Computed values

With WC, we obtain for SnFeRuZr in F-43m, No. 216 (at the lattice parameters of ZrRuFeGe) a net spin moment of 0.00 μB/atom. With r2SCAN, we obtain for PtRh3Ca2As4 in P-4m2, No. 115 a net spin moment of 0.06 μB/atom. Calculations on Pd5CeGe3 in Pnma, No. 62 with r2SCAN yield a net spin moment of 0.12 μB/atom. Calculations on AuTl2Br4 in P4/mmm, No. 123 with r2SCAN+rVV10 yield a net spin moment of 0.00 μB/atom. With r2SCAN, we obtain for TiZr2Hf in I-4m2, No. 119 a net spin moment of 0.13 μB/atom. With r2SCAN+U+rVV10, we obtain for TiSbCO5 in Cmce, No. 64 a net spin moment of 0.00 μB/atom. With HSE06, we obtain for Ta2Nb3Fe in Cm a net spin moment of 0.15 μB/atom. Calculations on SiSe4 in I-42d, No. 122 with r2SCAN+rVV10 yield a net spin moment of 0.00 μB/atom.